Formula; Functional; Unit cell volume (4 atoms) [Å³]
2H-SiGe; DFT-r2SCAN; 85.13